Q: What does r2SCAN give for monoclinic PdPtSi2 [P2_1/m]?
A: The conventional cell volume (8 atoms) is 119.5 Å³.